r2SCAN+rVV10 predicts that As4 Si1 Sr4 (space group P42/nmc) has a ∂Eg/∂p of -27.6 meV/GPa, a calculated bandgap volume deformation potential αV of 1.32 eV, a calculated volume deformation potential of the minimum direct band gap of 1.32 eV and a bulk modulus of elasticity of 47.9 GPa. r2SCAN predicts that τ-boride Zr2Co21B6 has an average net Bader charge per Zr atom of 1.61 e, an average net Bader charge per Co atom of 0.00 e and an average net Bader charge per B atom of -0.52 e. PBEsol gives Cd1 S3 Te1 Zn3 (space group R3m) a cell volume per atom of 22.6 Å^3/atom. r2SCAN gives As1 Au1 Na2 (space group Cmcm) a first-neighbor distance r(Au–As) of 2.51 Å and a first-neighbor distance r(Na–As) of 2.98 Å. r2SCAN+rVV10 predicts that Se4 Zr3 (space group P63/m) has a real part of the dielectric function at 633 nm of 1.8 and an absorptive part ε2 of the complex permittivity for 633 nm light of 5.6. r2SCAN predicts that a (0 0 1) slab of Hf2 Ir1 N2 (space group I4/mmm) has a surface energy per unit area of 1.62 J m-2. r2SCAN+rVV10 gives cubic K2TeBr6 (space group Fm-3m) a Pugh's ratio B/G of 2.08, a speed of sound (longitudinal) of 2.74 km/s, a shear wave velocity of 1.48 km/s, an average sound velocity of 1.65 km/s, a Debye characteristic temperature of 153 K and a κL,min of 0.31 W/(m K). r2SCAN+rVV10 gives Cs4BrClF2 (space group P2/m) an effective mass of electrons of 0.42 m0. r2SCAN gives LiTcF6 (space group Fm-3m) a density ρ of 3.12 g cm⁻³. r2SCAN predicts that Rh5Ir4Zn (space group P4/mmm) has an imaginary part of the interband dielectric function at 3 eV of 16 and an imaginary part of the interband dielectric function at 5 eV of 4.6. r2SCAN and r2SCAN+rVV10 predicts that formicaite (C2H2CaO4) has an optical permittivity ε_opt of 2.43, an index of refraction (n) of 1.56, a Δn of 0.025, a reflectance R (hν < Eg) of 0.047, a high-frequency polarizability α∞ of 7.90 Å³ per formula unit and a highest polar longitudinal optical phonon frequency of 2996 cm-1. PBEsol gives Zn4Sn3GeN8 (space group P1) (at 5 GPa) a lowest zone-center optical phonon frequency (negative if imaginary) of 98.55 cm-1. r2SCAN gives amorphous Ni0.52B0.4P0.08 (remark: a learned potential made the glass; this method failed its lab check) a thermal conductivity at 100 K of 1.76 W/(m K), a thermal conductivity at 150 K of 2.51 W/(m K), a thermal conductivity at 200 K of 3.20 W/(m K), a thermal conductivity at 250 K of 3.84 W/(m K), a thermal conductivity at 400 K of 5.75 W/(m K) and a thermal conductivity at 500 K of 7.03 W/(m K). r2SCAN+U predicts that Ba1 Co2 O8 V2 (space group I41/acd) has a highest phonon frequency ω_max of 914 cm-1, an average phonon frequency of 366 cm-1, a θD (from mean phonon frequency) of 702 K, a largest phonon band gap of 274 cm-1, a ZPVE of 68.0 meV atom⁻¹ and a specific isochoric heat capacity cv at T = 298 K of 0.507 J g⁻¹ K⁻¹. r2SCAN+U and HSE06 predicts that Ni3 O6 Te1 (space group R3) has a highest polar longitudinal optical phonon frequency of 707 cm-1. r2SCAN+rVV10 shifted to the HSE06 gap gives Ce1 Cs3 Er2 S6 (space group C2/m) a long-wavelength refractive index of 2.02, an optical permittivity ε_opt of 4.08, a real refractive index (589 nm) of 2.07, a long-wavelength refractive-index anisotropy of 0.049, an optical birefringence at 589 nm of 0.056 and a Vd of 27. r2SCAN gives Ba2LaRh (space group P4/nmm) a bulk modulus of 18 GPa. r2SCAN gives Gd3AlVS7 (space group P63) (at 300 K) a median mean free path of heat-carrying phonons of 41 nm, a median heat-carrier speed of 2.3 km/s and a median lifetime of the phonons responsible for heat conduction of 15 ps. r2SCAN predicts that O2 Zr1 (space group Pbca) has an average net Bader charge per Zr atom of 2.70 e and an average net Bader charge per O atom of -1.35 e. r2SCAN+U gives Am1 Cr1 O6 Sr2 (space group P21/c) a hole mass along the b-axis of 6.2 m0, a hole effective mass at 24° from the normal to the bc plane of 7.0 m0 and a hole mass 5° off [10−1] of 7.5 m0. HSE06 gives zircon GdVO4 a phonon mean free path at which the normalized cumulative κL reaches 0.5 (BTE with HSE06, T = 300 K) of 35.9 nm and a four-phonon scattering fraction for heat-carrying phonons at 300 K (BTE, HSE06) of 6.3 %. PBEsol predicts that Au1 Ba2 La1 O6 (space group Fm-3m) has a bulk modulus of 133 GPa. PBEsol gives Au1 Rb1 (space group Fm-3m) a calculated energy band gap of 2.09 eV. r2SCAN+U predicts that Ag3 F7 Ni2 (space group I4/mmm) has a m* of holes parallel to the (001) plane of 9.8 m0. r2SCAN predicts that H(i)–Si(Hf) in ferroelectric orthorhombic HfO2 has a metastable transition level ε(+/0) measured from the VBM of 4.01 eV and a metastable transition level ε(0/-) measured from the VBM of 1.67 eV. r2SCAN with HSE06 band edges gives F(O) in kyanite-type Al2GeO5 (2i site at (0.32, 0.12, 0.32)) a number of unpaired electrons (q = +1) of 0.00, a number of unpaired electrons (q = 0) of 1 and a number of unpaired electrons (q = -1) of 0.00. r2SCAN + SOC gives mobile electrons in Sb2 Se3 (space group R-3c) (remark: The undoped crystal's own electrons and holes change the coefficient by 10 μV/K or more up to 10¹⁹ per cm³ at 300 K, up to 10²⁰ at 600 K and up to 10²⁰ at 900 K, and the second set's often at heavier doping and lower temperature too. Those values hang on the gap, and on giving electrons and holes the same relaxation time. r2SCAN usually makes a gap too narrow. HSE06 gives these bands a gap of 0.30 eV) a Seebeck coefficient at 600 K and a carrier concentration of 1e+18 cm⁻³ of -49 μV/K, a Seebeck coefficient at 600 K and a carrier concentration of 1e+19 cm⁻³ of -127 μV/K, a Seebeck coefficient at 600 K and a carrier concentration of 1e+20 cm⁻³ of -216 μV/K and a Seebeck coefficient at 600 K and a carrier concentration of 1e+21 cm⁻³ of -81 μV/K. r2SCAN with the gap of HSE06, with independent particles predicts that Cu2 Hg1 O4 (space group C2/m) (gap: HSE06, wavelength: 207, period: 83, width: 25, height: 125) has a real part of the film's complex refractive index at 207 nm of 1.93 and an extinction coefficient κ of the film at a wavelength of 207 nm of 1.17. MACE-MPA-0 (machine-learned potential) predicts that Co1 Pd2 Sc1 (space group P4/mmm) has a stiffness matrix element C44 of 80.94 GPa, a Poisson's ratio (Voigt–Reuss–Hill average) of 0.305, a longitudinal wave speed cL in a polycrystal of 5.053 km/s, a polycrystalline shear wave velocity of 2.679 km/s and a Debye temperature (elastic) of 359.1 K. HSE06 with r2SCAN's spin-orbit shift gives BiOBr/In2Se3-tet bilayer a calculated bandgap of In2Se3-tet of 1.50 eV and a calculated bandgap of BiOBr of 3.08 eV. HSE06 predicts that TlHgSbTe3 (space group Cmc21) has a calculated energy band gap of 0.68 eV. r2SCAN+rVV10 gives BaAgBiSe3 (space group P21/m) an RMS atomic displacement (Ag, a axis, 298 K) of 0.167 Å, a root-mean-square displacement of silver atoms along b at 298 K of 0.138 Å, a root-mean-square displacement of silver along the c axis at 298 K of 0.129 Å, an RMS atomic displacement (Ba, a axis, 298 K) of 0.122 Å, a root-mean-square displacement of barium atoms along b at 298 K of 0.096 Å and a root-mean-square displacement of barium along the c axis at 298 K of 0.115 Å.